AuIn5Se8 in P-42m by r²SCAN+rVV10 → conduction-band effective mass parallel to the ab plane 0.11 m0, effective electron mass in the c direction 0.12 m0
ErAgTe2 in P-421m by r²SCAN+rVV10 → conduction-band effective mass parallel to the ab plane 0.85 m0, effective electron mass in the c direction 0.26 m0
K2EuP4O12 in I-4 by DFT-r2SCAN → conduction-band effective mass parallel to the ab plane 0.52 m0, effective electron mass in the c direction 0.56 m0
Sr2N2Br in C2/c by DFT-r2SCAN → electron effective mass along [010] 0.45 m0, effective electron mass at 7° to the c direction 1.3 m0, conduction-band effective mass 7° off the bc-plane normal 11 m0
ordered AlAs0.5P0.5 in I-42d by DFT-r2SCAN → conduction-band effective mass parallel to the ab plane 0.33 m0, effective electron mass in the c direction 0.35 m0
CsDyS2 in P63/mmc by r²SCAN+rVV10 → conduction-band effective mass parallel to the ab plane 0.47 m0, effective electron mass in the c direction 0.55 m0
IrP3O9 in Cc by DFT-r2SCAN → m_e* (⊥ bc) 3.8 m0, electron effective mass along [010] 5.3 m0, effective electron mass in the c direction 11 m0
PaTl3Po4 in Cmmm by r²SCAN+rVV10 → effective electron mass in the c direction 5.1 m0, a-axis electron effective mass 6.8 m0, electron effective mass along [010] 28 m0
AgNpBr4 in P2/m by r²SCAN+rVV10 → electron effective mass along [010] 6.1 m0, electron effective mass at 4° from the normal to the ab plane 21 m0, m_e* (4° from [100]) 37 m0
Ca2Al(OH)6I·2H2O in P1 by r²SCAN+rVV10 → conduction-band effective mass 21° off the ac-plane normal 0.41 m0, m_e* (6° from [100]) 0.45 m0, electron effective mass at 2° from the normal to the ab plane 0.61 m0
NaPuF4 in P4/mmm by DFT-r2SCAN → conduction-band effective mass parallel to the ab plane 9.8 m0
Hg3ZrS2Cl6 in P-3m1 by r²SCAN+rVV10 → conduction-band effective mass parallel to the ab plane 1.0 m0, effective electron mass in the c direction 1.7 m0